{"compound": "palladium tin oxide Pd₂SnO₆", "space_group": "C2/m, #12", "system": "temperature: 600 K", "method": "r2SCAN+rVV10", "a-axis lattice thermal conductivity [W/(m·K)]": 14, "κL,b [W/(m·K)]": 38, "phonon thermal conductivity parallel to c [W/(m·K)]": 12}
{"compound": "cesium lutetium cadmium telluride CsLuCdTe₃", "space_group": "Cmcm, #63", "system": "temperature: 300 K", "method": "r2SCAN+rVV10", "lattice contribution to the thermal conductivity [W/(m·K)]": 1.1, "isotopically pure lattice thermal conductivity [W/(m·K)]": 1.1, "phonon thermal conductivity κph in grains of size 100 nm [W/(m·K)]": 0.88, "lattice thermal diffusivity [mm²/s]": 0.98, "isochoric heat capacity per unit volume [MJ/(m³ K)]": 1.13, "Cv-weighted anharmonic phonon linewidth as % of frequency": 2.0}
{"compound": "W₃MoTe₆Se₂", "space_group": "P-6m2, #187", "system": "temperature: 300 K", "method": "r2SCAN+rVV10", "lattice contribution to the thermal conductivity [W/(m·K)]": 22, "isotopically pure lattice thermal conductivity [W/(m·K)]": 23, "phonon thermal conductivity κph in grains of size 100 nm [W/(m·K)]": 9.7, "lattice thermal diffusivity [mm²/s]": 14, "isochoric heat capacity per unit volume [MJ/(m³ K)]": 1.61, "Cv-weighted anharmonic phonon linewidth as % of frequency": 0.33}
{"compound": "La2CuN2F2", "space_group": "I4/mmm", "system": "at 600 K", "method": "r2SCAN meta-GGA", "remark": "metallic, and in good metals electrons carry most of the heat; the lattice part leaves out scattering by electrons, so may be too high", "a-axis lattice thermal conductivity [W/(m·K)]": 3.2, "κL,b [W/(m·K)]": 3.2, "phonon thermal conductivity parallel to c [W/(m·K)]": 1.8}
{"compound": "magnesium telluride MgTe", "space_group": "P6₃/m, #176", "system": "temperature: 300 K", "method": "r2SCAN+rVV10", "lattice contribution to the thermal conductivity [W/(m·K)]": 1.9, "isotopically pure lattice thermal conductivity [W/(m·K)]": 2.0, "phonon thermal conductivity κph in grains of size 100 nm [W/(m·K)]": 1.3, "lattice thermal diffusivity [mm²/s]": 2.0, "isochoric heat capacity per unit volume [MJ/(m³ K)]": 0.97, "Cv-weighted anharmonic phonon linewidth as % of frequency": 1.7}
{"compound": "ZnPdO3", "space_group": "R-3", "system": "at 600 K", "method": "r2SCAN meta-GGA", "lattice contribution to the thermal conductivity [W/(m·K)]": 5.2, "isotopically pure lattice thermal conductivity [W/(m·K)]": 5.2, "phonon thermal conductivity κph in grains of size 100 nm [W/(m·K)]": 3.7, "lattice thermal diffusivity [mm²/s]": 1.4, "isochoric heat capacity per unit volume [MJ/(m³ K)]": 3.62, "Cv-weighted anharmonic phonon linewidth as % of frequency": 2.6}
{"compound": "MnIn(BO3)2", "space_group": "P-1", "system": "at 300 K", "method": "r2SCAN+U", "lattice contribution to the thermal conductivity [W/(m·K)]": 12, "isotopically pure lattice thermal conductivity [W/(m·K)]": 12, "phonon thermal conductivity κph in grains of size 100 nm [W/(m·K)]": 7.4, "lattice thermal diffusivity [mm²/s]": 4.4, "isochoric heat capacity per unit volume [MJ/(m³ K)]": 2.66, "Cv-weighted anharmonic phonon linewidth as % of frequency": 1.2}
{"compound": "barium palladium sulfide Ba₆PdS₅", "space_group": "C2/m, #12", "system": "temperature: 600 K", "method": "r2SCAN+rVV10", "a-axis lattice thermal conductivity [W/(m·K)]": 2.0, "κL,b [W/(m·K)]": 1.9, "phonon thermal conductivity parallel to c [W/(m·K)]": 2.1}
{"compound": "ScH₂Br", "space_group": "R-3m, #166", "system": "temperature: 300 K", "method": "r2SCAN+rVV10", "a-axis lattice thermal conductivity [W/(m·K)]": 9.5, "κL,b [W/(m·K)]": 9.5, "phonon thermal conductivity parallel to c [W/(m·K)]": 1.7}
{"compound": "NdZnPO", "space_group": "R-3m", "system": "at 300 K", "method": "r2SCAN meta-GGA", "lattice contribution to the thermal conductivity [W/(m·K)]": 9.6, "isotopically pure lattice thermal conductivity [W/(m·K)]": 9.9, "phonon thermal conductivity κph in grains of size 100 nm [W/(m·K)]": 5.1, "lattice thermal diffusivity [mm²/s]": 4.6, "isochoric heat capacity per unit volume [MJ/(m³ K)]": 2.06, "Cv-weighted anharmonic phonon linewidth as % of frequency": 1.8}
{"compound": "nickel manganese oxide NiMn₂O₆", "space_group": "P-31m, #162", "system": "temperature: 300 K", "method": "r2SCAN+U", "a-axis lattice thermal conductivity [W/(m·K)]": 17, "κL,b [W/(m·K)]": 17, "phonon thermal conductivity parallel to c [W/(m·K)]": 9.6}
{"compound": "GaGeS", "space_group": "R-3m, #166", "system": "temperature: 300 K", "method": "r2SCAN+rVV10", "lattice contribution to the thermal conductivity [W/(m·K)]": 16, "isotopically pure lattice thermal conductivity [W/(m·K)]": 17, "phonon thermal conductivity κph in grains of size 100 nm [W/(m·K)]": 8.4, "lattice thermal diffusivity [mm²/s]": 9.2, "isochoric heat capacity per unit volume [MJ/(m³ K)]": 1.70, "Cv-weighted anharmonic phonon linewidth as % of frequency": 0.62}
{"compound": "Sr₃Ga₃Ge₂SbO₁₄", "space_group": "P321, #150", "system": "temperature: 600 K", "method": "r2SCAN meta-GGA", "a-axis lattice thermal conductivity [W/(m·K)]": 1.1, "κL,b [W/(m·K)]": 1.1, "phonon thermal conductivity parallel to c [W/(m·K)]": 1.4}
{"compound": "silver copper indium selenide AgCuIn₂Se₄", "space_group": "I-4, #82", "system": "temperature: 300 K", "method": "r2SCAN+rVV10", "a-axis lattice thermal conductivity [W/(m·K)]": 1.8, "κL,b [W/(m·K)]": 1.8, "phonon thermal conductivity parallel to c [W/(m·K)]": 1.5}
{"compound": "intermetallic CoGa₃", "space_group": "P4₂/mnm, #136", "system": "temperature: 600 K", "method": "r2SCAN meta-GGA", "remark": "metallic, and in good metals electrons carry most of the heat; by r2SCAN, their part is 10 W/(m K) at 300 K; the lattice part leaves out scattering by electrons, so may be too high", "lattice contribution to the thermal conductivity [W/(m·K)]": 1.2, "isotopically pure lattice thermal conductivity [W/(m·K)]": 1.2, "phonon thermal conductivity κph in grains of size 100 nm [W/(m·K)]": 1.1, "lattice thermal diffusivity [mm²/s]": 0.43, "isochoric heat capacity per unit volume [MJ/(m³ K)]": 2.67, "Cv-weighted anharmonic phonon linewidth as % of frequency": 7.4}
{"compound": "CuPtTeO₆", "space_group": "C2/c, #15", "system": "temperature: 300 K", "method": "r2SCAN meta-GGA", "lattice contribution to the thermal conductivity [W/(m·K)]": 11, "isotopically pure lattice thermal conductivity [W/(m·K)]": 11, "phonon thermal conductivity κph in grains of size 100 nm [W/(m·K)]": 6.8, "lattice thermal diffusivity [mm²/s]": 4.0, "isochoric heat capacity per unit volume [MJ/(m³ K)]": 2.68, "Cv-weighted anharmonic phonon linewidth as % of frequency": 0.90}
{"compound": "YbAlO3", "space_group": "Pnma", "system": "at 300 K", "method": "r2SCAN meta-GGA", "a-axis lattice thermal conductivity [W/(m·K)]": 9.4, "κL,b [W/(m·K)]": 11, "phonon thermal conductivity parallel to c [W/(m·K)]": 10}
{"compound": "barium manganese oxide BaMn₂O₄", "space_group": "P2₁/m, #11", "system": "temperature: 300 K", "method": "r2SCAN+U", "a-axis lattice thermal conductivity [W/(m·K)]": 10, "κL,b [W/(m·K)]": 3.7, "phonon thermal conductivity parallel to c [W/(m·K)]": 3.5}
{"compound": "barium neodymium platinum oxide BaNd₂PtO₅", "space_group": "P4/mbm, #127", "system": "temperature: 600 K", "method": "r2SCAN meta-GGA", "lattice contribution to the thermal conductivity [W/(m·K)]": 1.7, "isotopically pure lattice thermal conductivity [W/(m·K)]": 1.7, "phonon thermal conductivity κph in grains of size 100 nm [W/(m·K)]": 1.6, "lattice thermal diffusivity [mm²/s]": 0.67, "isochoric heat capacity per unit volume [MJ/(m³ K)]": 2.60, "Cv-weighted anharmonic phonon linewidth as % of frequency": 6.7}
{"compound": "CaNi₃(CO₃)₄", "space_group": "R32, #155", "system": "temperature: 300 K", "method": "r2SCAN+U", "lattice contribution to the thermal conductivity [W/(m·K)]": 2.9, "isotopically pure lattice thermal conductivity [W/(m·K)]": 2.9, "lattice thermal diffusivity [mm²/s]": 1.1, "isochoric heat capacity per unit volume [MJ/(m³ K)]": 2.57}
{"compound": "potassium lithium niobium oxide KLi₄NbO₅", "space_group": "P-1, #2", "system": "temperature: 600 K", "method": "r2SCAN meta-GGA", "a-axis lattice thermal conductivity [W/(m·K)]": 2.0, "κL,b [W/(m·K)]": 1.6, "phonon thermal conductivity parallel to c [W/(m·K)]": 1.4}
{"compound": "hafnium zirconium selenide HfZr₂Se₆", "space_group": "P-3m1, #164", "system": "temperature: 300 K", "method": "r2SCAN+rVV10", "lattice contribution to the thermal conductivity [W/(m·K)]": 7.1, "isotopically pure lattice thermal conductivity [W/(m·K)]": 7.2, "phonon thermal conductivity κph in grains of size 100 nm [W/(m·K)]": 4.4, "lattice thermal diffusivity [mm²/s]": 4.6, "isochoric heat capacity per unit volume [MJ/(m³ K)]": 1.55, "Cv-weighted anharmonic phonon linewidth as % of frequency": 2.2}
{"compound": "strontium silver gold oxide Sr₂AgAuO₄", "space_group": "C2/m, #12", "system": "temperature: 600 K", "method": "r2SCAN meta-GGA", "lattice contribution to the thermal conductivity [W/(m·K)]": 2.9, "isotopically pure lattice thermal conductivity [W/(m·K)]": 2.9, "phonon thermal conductivity κph in grains of size 100 nm [W/(m·K)]": 2.3, "lattice thermal diffusivity [mm²/s]": 1.1, "isochoric heat capacity per unit volume [MJ/(m³ K)]": 2.54, "Cv-weighted anharmonic phonon linewidth as % of frequency": 5.0}
{"compound": "Ba2SnOF6", "space_group": "Cc", "system": "at 300 K", "method": "r2SCAN meta-GGA", "a-axis lattice thermal conductivity [W/(m·K)]": 1.2, "κL,b [W/(m·K)]": 1.1, "phonon thermal conductivity parallel to c [W/(m·K)]": 1.6}